Formula, Symmetry, Case, Theory, Remark, Result
tetragonal Cs2GeF2Cl4, I4/mmm, under an applied pressure of 1 GPa, PET-MAD-S 1.6+D3(BJ) (machine-learned potential), -, volume 25.7 Å³ per atom
orthorhombic Ca6Pd5, Immm, -, r2SCAN meta-GGA, -, permittivity at 633 nm (ε1) -10; permittivity at 633 nm (ε2) 8.5
rhombohedral Ga2O3(01-12) with an A15 Nb3Te(110) overlayer, -, -, r²SCAN+rVV10, this method failed a lab check: work of separation, work of separation 3.33 J/m²
IrNiFe2Ag3, Cm, -, SevenNet-l3i5 (machine-learned potential), -, bulk modulus 141 GPa
cubic Ba2ThTcO6, Fm-3m, -, r2SCAN meta-GGA, -, distance to the next valence band of its spin 0.34 eV
monoclinic Pb3ZrTi2O9, Cm, "Al replacing Zr, at the allowed chemical potentials that minimize its formation energy", r²SCAN with HSE06 band edges, further charges may be stable, formation energy with Fermi level in mid gap 0.10 eV
Y6SnP2Se3, C2/m, -, r2SCAN meta-GGA, -, unscreened plasma energy of free electrons 3.70 eV; least unscreened plasma energy over polarisations 3.21 eV; lowest plasmon 16.22 eV; sunlight absorbed by an opaque piece 62 %; daylight through a 10 nm film 53 %; width of hyperbolic range 0.00 eV
tetragonal Nb3Si, -, T/K = 600, r2SCAN meta-GGA, "metallic, and in good metals electrons carry most of the heat; by PBEsol, their part is 6.6 W/(m K) at 300 K; the lattice part leaves out scattering by electrons, so may be too high", lattice thermal conductivity (a) 5.0 W/(m K); lattice thermal conductivity (b) 5.0 W/(m K); lattice thermal conductivity (c) 5.5 W/(m K)
CmBr2Cl6, P-1, -, r²SCAN+rVV10, -, "sizes of spin moments (with spin-orbit coupling, Cm) 6.31 μB; net spin moment (with spin-orbit coupling) 5.92 μB per formula unit"
monoclinic ScSnTe3, P21/m, -, r²SCAN+rVV10, -, resistivity times mean free path along worst axis 104 ×10⁻¹⁶ Ω m²
cubic SrCaRuH6, F-43m, -, HSE06+BSE, -, refractive index at 589 nm with excitons 2.190
ScSe2, -, "(001) film, about 10 Å thick, with S for the outermost Se", HSE06 hybrid DFT, -, electron affinity 4.14 eV